Computed values

r2SCAN+rVV10 predicts that the orthorhombic PtF4(110)/cubic Si(111) interface has an ideal work of separation (W_sep) of 3.49 J m⁻², a shortest interatomic distance across the interface of 1.59 Å and an interface dipole potential step ΔV of 3.41 eV.
r2SCAN+rVV10 gives the orthorhombic RuB2(110)/tetragonal AgAlSe2(110) interface (remark: this method failed a lab check: work of separation) an ideal work of separation (W_sep) of 1.35 J m⁻².
r2SCAN+rVV10 predicts that the cubic CoSi2(110)/orthorhombic GeSe(001) interface (remark: this method failed a lab check: work of separation) has an ideal work of separation (W_sep) of 0.97 J m⁻².
r2SCAN+rVV10 predicts that the GaSe(0001) [P-6m2]/trigonal La2O3(0001) interface has an ideal work of separation (W_sep) of 0.422 J m⁻², a shortest interatomic distance across the interface of 3.38 Å and an interface dipole potential step ΔV of -0.151 eV.